First-principles data

We ran r2SCAN+rVV10, averaged at 300 K on CaCuICl$_{2}$ [P$\bar{3}$m1] and found that its mean hole effective mass m$_{h}$* is 2.44 m₀.
We ran a calculation of effective masses (r2SCAN on HSE06's structure, without spin-orbit coupling) on tellurium(IV) oxide (TeO$_{2}$) [P2$_{1}$/c] and found that its mean hole effective mass m$_{h}$* is 1.205 m₀, its DOS effective mass of electrons m$_{de}$ is 0.865 m₀, its lightest principal electron mass is 0.40 m₀, its largest principal value of the conduction-band effective mass tensor is 1.848 m₀, its interband spacing to the next-higher band at the electron band edge is 0.70 eV and its density of states effective mass of holes m$_{dh}$ is 1.295 m₀.
When tricadmium tellurate (Cd$_{3}$TeO$_{6}$) [R$\bar{3}$] is calculated with r2SCAN+rVV10, averaged at 300 K, the mean hole effective mass m$_{h}$* is 3.16 m₀.
We ran r2SCAN+rVV10, averaged at 300 K on I-copper tungsten selenide and found that its mean hole effective mass m$_{h}$* is 1.04 m₀.
We ran r2SCAN+rVV10, averaged at 300 K on Cs$_{2}$MnTe$_{2}$ [Ibam] and found that its mean hole effective mass m$_{h}$* is 4.40 m₀.
When InSn$_{2}$Br$_{5}$ [I4/mcm] is calculated with r2SCAN, averaged at 300 K, the mean hole effective mass m$_{h}$* is 1.18 m₀.
We ran r2SCAN, averaged at 300 K on 3R-gallium(II) selenide and found that its mean hole effective mass m$_{h}$* is 0.50 m₀. Experiment gives GaSe (phase not stated) a hole mass of 0.5 m_e (density-of-states, approximate value, p-type, Hall constant).
We ran r2SCAN, averaged at 300 K on BaPb2O3 [R-3m] and found that its mean hole effective mass m$_{h}$* is 0.44 m₀.